* MgMnNi4Ge2 (space group Fd-3m): a learned potential, quasi-harmonic to first order, at constant pressure, on a structure that the potential relaxed and DFT didn't heat capacity at constant pressure at 300 K by a learned potential 193.6 J/(mol K)
* Ti2S (space group Pnnm): a learned potential, quasi-harmonic to first order, at constant pressure, without any electrons' part, on a structure that the potential relaxed and DFT didn't heat capacity at constant pressure at 300 K by a learned potential 66.0 J/(mol K)
* AlSb (space group F-43m): a learned potential, quasi-harmonic to first order, at constant pressure, without any electrons' part, on a structure that the potential relaxed and DFT didn't heat capacity at constant pressure at 300 K by a learned potential 45.4 J/(mol K) [experiment: heat capacity 47 J/(mol K) (298 K)]
* Cd2Mn3O8 (space group C2/m): a learned potential, quasi-harmonic to first order, at constant pressure, on a structure that the potential relaxed and DFT didn't heat capacity at constant pressure at 300 K by a learned potential 242 J/(mol K)
* LaSe (lanthanum monoselenide) (space group Fm-3m): a learned potential, quasi-harmonic to first order, at constant pressure, without any electrons' part, on a structure that the potential relaxed and DFT didn't heat capacity at constant pressure at 300 K by a learned potential 49.0 J/(mol K) [experiment: heat capacity 11.757 cal/(mol K) (298 K)]
* Ni2GeSi (space group Pmn2_1): a learned potential, quasi-harmonic to first order, at constant pressure, without any electrons' part, on a structure that the potential relaxed and DFT didn't heat capacity at constant pressure at 300 K by a learned potential 91.2 J/(mol K)
* Rb6MgF8 (space group Fm-3m): a learned potential, quasi-harmonic to first order, at constant pressure, on a structure that the potential relaxed and DFT didn't heat capacity at constant pressure at 300 K by a learned potential 358 J/(mol K)
* NaAlSi3O8 (space group P-1): a learned potential, quasi-harmonic to first order, at constant pressure, without any electrons' part, on a structure that the potential relaxed and DFT didn't heat capacity at constant pressure at 300 K by a learned potential 204 J/(mol K) [experiment: heat capacity 204.8 J/(mol K) (low albite, 298 K)]
* Sc3TaS7 (space group Cccm): a learned potential, quasi-harmonic to first order, at constant pressure, without any electrons' part, on a structure that the potential relaxed and DFT didn't heat capacity at constant pressure at 300 K by a learned potential 246 J/(mol K)
* tetragonal TlInSe2 (space group I4/mcm): a learned potential, quasi-harmonic to first order, at constant pressure, without any electrons' part, on a structure that the potential relaxed and DFT didn't heat capacity at constant pressure at 300 K by a learned potential 100.8 J/(mol K)
* Cs2SrNiF6 (space group Fm-3m): a learned potential, quasi-harmonic to first order, at constant pressure, on a structure that the potential relaxed and DFT didn't heat capacity at constant pressure at 300 K by a learned potential 232 J/(mol K)
* YWN3 (space group C2/c): a learned potential, quasi-harmonic to first order, at constant pressure, without any electrons' part, on a structure that the potential relaxed and DFT didn't heat capacity at constant pressure at 300 K by a learned potential 91.5 J/(mol K)